La5As4Se in Immm by r²SCAN+rVV10 -> daylight through a 10 nm film 47 %, width of hyperbolic range 0.00 eV, mean interband ε2 from 800 to 2500 nm 0.66
Sc16O15 in R-3m, rhombohedral by r2SCAN -> daylight through a 10 nm film 60 %, width of hyperbolic range 0.00 eV, mean interband ε2 from 800 to 2500 nm 36
La3Pt2 in R-3m, rhombohedral by r²SCAN+rVV10 -> daylight through a 10 nm film 36 %, width of hyperbolic range 0.00 eV, mean interband ε2 from 800 to 2500 nm 39
CsC6 in P63/mmc by r2SCAN -> daylight through a 10 nm film 94 %, width of hyperbolic range 0.86 eV, mean interband ε2 from 800 to 2500 nm 1.3